{"formula": "tetragonal titanium diselenide (TiSe₂)", "sg": "No. 141", "xc": "LDA", "remark": "doubtful: it includes the strain energy of another functional's geometry", "formation energy [eV/atom]": -0.93}
{"formula": "trigonal BaPb₂As₂", "sg": "No. 164", "xc": "PBE", "shear modulus (Hill average) [GPa]": 7.29, "Young's modulus (Hill average) [GPa]": 20.36, "elastic constant C11 [GPa]": 48.74, "elastic constant C12 [GPa]": 42.64, "elastic constant C13 [GPa]": 24.54}
{"formula": "RbVO3", "sg": "P21/m", "case": "no spin", "xc": "r2SCAN", "density [g/cm³]": 3.27, "cohesive energy [eV/atom]": 5.29}
{"formula": "NaU2Cl6", "sg": "P-3", "xc": "r2SCAN", "remark": "the magnetic order is undecided", "magnetic moment [μB/atom]": 0.78}
{"formula": "trigonal Ru₂RhPt", "sg": "No. 156", "xc": "SevenNet-0 (machine-learned potential)", "shear modulus (Hill average) [GPa]": 51.33, "Young's modulus (Hill average) [GPa]": 144.5, "elastic constant C11 [GPa]": 346.8, "elastic constant C12 [GPa]": 247.3, "elastic constant C13 [GPa]": 203.8, "elastic constant C33 [GPa]": 354.2}
{"formula": "hexagonal ThAl₂C₂", "sg": "No. 194", "xc": "r2SCAN, for the best-conducting or the mean polarisation", "energy of the lowest plasmon for the best-conducting or the mean polarisation [eV]": 0.72}
{"formula": "monoclinic LuSiF₇", "sg": "No. 4", "xc": "r2SCAN", "magnetic moment [μB/atom]": 0.00}
{"formula": "tetragonal Sr₂HfS₄", "sg": "No. 139", "xc": "r2SCAN+rVV10", "shear modulus [GPa]": 34, "Young's modulus [GPa]": 88}